Calculated properties

* AlAuMg (space group F-43m): r²SCAN rigidity modulus 29 GPa, Young's modulus 78 GPa
* K2SnGeBr6 (space group R3): r2SCAN+rVV10 convex hull distance ΔE_hull 42 meV per atom, cohesion energy 3.03 eV atom⁻¹, crystallographic density Dx 3.53 g/cm³, E_form (SOC) -1.195 eV atom⁻¹
* VTi3Li2N6 (space group C2/m): r²SCAN (remark: the magnetic order is undecided) maximum on-site magnetic moment 0.26 Bohr magnetons, magnetisation μ0M 0.00 T, absolute spin polarisation at the Fermi level 0.00 %, energetic preference for ferromagnetism over the lowest-lying alternative ordering -2 meV per magnetic atom
* Pd4LaAs2 (space group P42/mnm): r²SCAN crystallographic density Dx 9.50 g/cm³, decomposition energy (negative if stable) -9 meV per atom, cohesion energy 4.55 eV atom⁻¹, DOS at EF 0.60 per eV per atom
* CaF2 (space group Fm-3m), Na on Ca's site next to a vacancy of F: PBE0 binding energy of the complex ((Na(Ca)–v(F))⁺ formed from Na(Ca)⁰ + v(F)⁺, isolated defects minus complex) 0.22 eV, binding energy of the complex ((Na(Ca)–v(F))⁰ formed from Na(Ca)⁻ + v(F)⁺, isolated defects minus complex) 0.70 eV, binding energy of the complex ((Na(Ca)–v(F))⁻ formed from Na(Ca)⁻ + v(F)⁰, isolated defects minus complex) 0.04 eV, binding energy of the complex ((Na(Ca)–v(F))²⁻ formed from Na(Ca)⁻ + v(F)⁻, isolated defects minus complex) -0.67 eV
* defect stannite ZnGa2Se4 (space group I-42m), neutral Ga interstitial, 35-atom cell, from the pure elements: vdW-DF3-opt2 (remark: doubtful: it includes the strain energy of another functional's geometry) formation energy E_f 2.25 eV
* Al2Ga4InAs7 (space group R3m): GFN1-xTB (tight binding) atomic volume 23.5 Å³/atom
* Ti (0001)/wolframite-structured ZnWO4 (010) interface: r2SCAN+rVV10 interfacial spacing d 0.95 Å
* Rh2TiY2 (space group C2/c): r²SCAN main component Vzz of the EFG tensor at Y 3.72 ×10²¹ V/m², Y quadrupolar asymmetry parameter ηQ 0.87, main component Vzz of the EFG tensor at Ti -3.22 ×10²¹ V/m², Ti quadrupolar asymmetry parameter ηQ 0.30, Ti quadrupolar coupling constant CQ (absolute value) 19.3 MHz, highest ν_NQR(Ti) 4.09 MHz
* TiHfSc (space group P-6m2): r²SCAN ΔEf 0.06 eV atom⁻¹
* AgTi2 (space group Cmmm): PBEsol+SOC magnetic moment per atom 0.24 Bohr magnetons per atom
* MgLi2SiS4 (space group I-4), -1% isotropic strain within the (001) plane: PBEsol E_strain 0.521 meV per atom, average in-plane stress (tensile positive) -0.380 GPa
* RbGdSiSe4 (space group P21): r2SCAN+rVV10 b-axis hole mass mh,b 0.34 mₑ, hole eff. mass (6° from a) 4.6 mₑ, effective hole mass along a direction tilted 6° from the normal to the a–b plane 12 mₑ
* Mo3K2Se18 (space group P21): r²SCAN compression modulus 16 GPa
* a-Si79C21 (ρ = 2.414 g/cm³): r2SCAN+rVV10 (remark: a learned potential made the glass) 300 K min. thermal conductivity (Cahill-Pohl) 1.2 W/(m K), Cahill minimum lattice thermal conductivity κ_min at high temperature 1.5 W/(m K), speed of sound (longitudinal) 8.23 km s⁻¹, transverse sound speed cT 5.03 km s⁻¹
* C4H16Cl6N2Pt (space group Immm), -0.8% uniaxial strain along [100]: B3LYP theoretical direct gap Eg,dir 3.937 eV
* anti-Ruddlesden–Popper Ba4As2O (space group I4/mmm): r2SCAN+rVV10 atomic volume 32.5 Å³/atom
* PdSc2Sb3 (space group P-4m2): r2SCAN-L ΔEf -0.63 eV atom⁻¹
* SnInRh3(0001) surface (space group R-3m): r²SCAN E_surf 1.23 J m-2
* RbNdSe2 (space group R-3m): HSE06 ion-clamped dielectric constant 4.87, n 2.21, linear birefringence 0.266, reflectance R (hν < Eg) 0.142, clamped-ion polarisability 17.3 Å³ per formula unit
* Al5NiCuCo2Ru (space group Amm2): MACE-MPA-0 (machine-learned potential) minimum optical phonon frequency ω_min at the Γ point (imaginary modes negative) 72.38 cm⁻¹
* Co2Gd3Ge4 (space group C2/m): r²SCAN single-crystal elastic constant C11 148 GPa, single-crystal elastic constant C12 79.5 GPa, single-crystal elastic constant C13 41.7 GPa, single-crystal elastic constant C22 185 GPa, single-crystal elastic constant C23 36.8 GPa, single-crystal elastic constant C33 203 GPa
* antimonyl bromide (space group P4/nmm), +3% isotropic strain within the (001) plane: vdW-DF-cx (remark: doubtful: it relaxed to a cell whose proportions differ from the given one's by over 8%) electron band mass 0.44 mₑ
* thallous formate (space group Pnna), hole transport: HSE06 + spin-orbit coupling peak τ-scaled power factor σS²/τ at 300 K 9.2 ×10¹⁰ W/(m K² s), peak τ-scaled power factor σS²/τ at 600 K 19 ×10¹⁰ W/(m K² s), peak τ-scaled power factor σS²/τ at 900 K 25 ×10¹⁰ W/(m K² s)
* protactinium(IV) chloride (space group I41/amd): r2SCAN+rVV10 theoretical band gap 0.86 eV
* CoBaTeO6 (space group P312): HSE06 theoretical minimum vertical gap between the valence and conduction bands 3.19 eV, crystallographic density Dx 5.43 g/cm³, decomposition energy (negative if stable) 48 meV per atom
* CuWTi (space group P4/nmm), +2.4% isotropic strain within the (110) plane: r²SCAN λep 0.279, electron MFP at 300 K 8.794 nm
* Pd2Ni2TiHf2As4 (space group Pm): r²SCAN root-mean-square displacement of nickel atoms along a at 298 K 0.082 Å, r.m.s. amplitude of vibration of nickel parallel to the b axis at 298 K 0.076 Å, rms displacement of Ni along c at 298 K 0.073 Å, root-mean-square displacement of palladium atoms along a at 298 K 0.079 Å, r.m.s. amplitude of vibration of palladium parallel to the b axis at 298 K 0.081 Å, rms displacement of Pd along c at 298 K 0.079 Å
* InSe (0001) (P63/mmc)/KNdS2 (0001) (R-3m) interface: r2SCAN+rVV10 ideal work of separation 0.25 J m-2, d_min (film–substrate) 3.53 Å, dipole-induced potential shift at the interface 2.07 eV
* SrTiSi2O7 (space group Cmcm), holes: HSE06 + spin-orbit coupling thermopower S with 1e+18 carriers/cm³ at 900 K 750 μV/K, thermopower S with 1e+19 carriers/cm³ at 900 K 552 μV/K, thermopower S with 1e+20 carriers/cm³ at 900 K 353 μV/K, thermopower S with 1e+21 carriers/cm³ at 900 K 157 μV/K
* Ga3Ni2Li3 (space group R-3m): r²SCAN theoretical band gap 0.00 eV
* GaNiPdTi(110) surface (space group F-43m), 6.4 Å thick: SevenNet-0 (machine-learned potential) E_surf 1.08 J m-2